{"formula": "Rb3LiOsO4", "sg": "C2/c", "xc": "DFT (r2SCAN)", "total magnetic moment per atom [μ_B/atom]": 0.00}
{"formula": "interface of AlP0.25As0.75 with Ge grown on GaAs(110)", "xc": "HSE06 + SOC", "remark": "this method failed a lab check: barrier for electrons", "conduction-band offset (Ge minus AlP0.25As0.75) [eV]": 0.0702}
{"formula": "B3 magnesium telluride", "case": "negative charge carriers (e⁻)", "xc": "HSE06 + SOC", "thermopower at 900 K for a doping level of 1e+18 cm⁻³ [uV/K]": -514, "thermopower at 900 K for a doping level of 1e+19 cm⁻³ [uV/K]": -327, "thermopower at 900 K for a doping level of 1e+20 cm⁻³ [uV/K]": -190}
{"formula": "KBaB5O9", "sg": "P21/c", "case": "at a temperature of 600 K", "xc": "DFT (r2SCAN)", "frequency at which the normalised accumulated lattice thermal conductivity reaches 50% [1/cm]": 64, "frequency at which the normalised accumulated lattice thermal conductivity reaches 90% [1/cm]": 652}
{"formula": "Ca2MgSn8", "sg": "P4/mmm", "xc": "DFT (r2SCAN)", "mean Ca Bader volume [Å3]": 14.4, "mean Mg Bader volume [Å3]": 7.6, "mean Sn Bader volume [Å3]": 32.6}
{"formula": "(101)-oriented defect chalcopyrite zinc selenogallate surface", "xc": "DFT (r2SCAN)", "surface formation energy [J/m2]": 0.48}
{"formula": "Cr(110)/cubic CdS(110) stack", "xc": "r2SCAN+rVV10", "d_min (film–substrate) [Å]": 2.38, "interface dipole Δ [eV]": 0.53}
{"formula": "Ba3Cu2Ga3", "sg": "C2/m", "xc": "DFT (r2SCAN)", "absorptive part of the interband relative permittivity at 3 eV": 5.3, "absorptive part of the interband relative permittivity at 5 eV": 4.2}
{"formula": "Hf4RhAg", "sg": "P4/mmm", "xc": "DFT (r2SCAN)", "density of states at the Fermi level [per eV per atom]": 0.51}
{"formula": "Li4MnTiO6", "sg": "C2", "xc": "r2SCAN+U", "EFG tensor eigenvalue Vzz for Mn [×10²¹ V/m²]": -0.24, "Mn quadrupolar asymmetry parameter ηQ": 0.90, "Mn quadrupolar coupling constant CQ (absolute value) [MHz]": 1.95, "highest zero-field quadrupole resonance frequency of the Mn nuclei [MHz]": 0.524, "EFG tensor eigenvalue Vzz for Ti [×10²¹ V/m²]": 1.43, "Ti quadrupolar asymmetry parameter ηQ": 0.04}
{"formula": "Bi10Mo3O24", "sg": "C2", "xc": "DFT (r2SCAN)", "Bi 6s electron count per atom (filled states)": 1.7, "occupied Bi 6s band centre relative to the VBM [eV]": -7.93, "Bi 6p electron count per atom (filled states)": 1.3, "occupied Bi 6p band centre relative to the VBM [eV]": -3.33, "Mo 4d electron count per atom (filled states)": 3.4, "occupied Mo 4d band centre relative to the VBM [eV]": -4.41}
{"formula": "WC-type niobium(III) nitride", "case": "dilute Te dopant", "xc": "DFT (r2SCAN)", "remark": "it replaces Nb", "ΔH_soln (at solute saturation) [eV]": 5.31, "relaxation volume ΔV_rel [Å³ per solute atom]": 6.1}